| Crystal | Space group | System | Functional | Remark | Result |
|---|---|---|---|---|---|
| tetragonal Yb₄As₂O | I4/mmm | - | r2SCAN meta-GGA | - | electrons per atom (filled shells, As 4p) 3.8; band centre from the Fermi level (filled shells, As 4p) -3.30 eV; electrons per atom (filled shells, O 2p) 4.8; band centre from the Fermi level (filled shells, O 2p) -6.13 eV |
| Li2YScS4 | P2/m | - | r2SCAN meta-GGA | - | electron mass (at 5° from c) 0.56 m_e; electron mass (along b) 0.58 m_e; electron mass (at 5° from the normal to the bc plane) 0.88 m_e |
| cubic NaCl(100) deposited on orthorhombic AlInN₂(100) [wurtzite (11-20)] | - | - | r2SCAN+rVV10 with HSE06 band edges | - | valence offset (film less substrate) -3.15 eV; conduction offset (film less substrate) 1.02 eV |
| Cd5TeS4 | I-4m2 | Cr on Cd's site, site 2a at 0 0 0 | r2SCAN+rVV10 with HSE06 band edges | - | unpaired electrons (charge +1) 3; unpaired electrons (charge 0) 4 |
| monoclinic C₈H₇N₃ | P2₁/c | - | r2SCAN+rVV10 | - | electrons per atom (filled shells, C 2p) 2.7; band centre from the valence band top (filled shells, C 2p) -4.92 eV; electrons per atom (filled shells, H 1s) 0.6; band centre from the valence band top (filled shells, H 1s) -6.41 eV; electrons per atom (filled shells, N 2p) 4.0; band centre from the valence band top (filled shells, N 2p) -3.87 eV |
| rhombohedral NaScPo₂ | R3̄m | - | r2SCAN+rVV10 | - | quadrupole coupling size (Sc) 2.19 MHz; highest NQR line (Sc) 0.469 MHz; field gradient Vzz (Po) -0.94 ×10²¹ V/m²; field gradient's asymmetry (Po) 0.00 |
| Ag(111)–LaGaO₃(120) interface | - | - | r2SCAN+rVV10 | this method failed a lab check: a work of adhesion's change between two substrates | work of separation 0.79 J/m²; work of adhesion (at most twice the metal's surface energy) 0.79 J/m²; contact angle 111 degrees |
| MAX-phase V₂GaN(101̄0) surface | - | - | r2SCAN meta-GGA | - | work function 3.93 eV |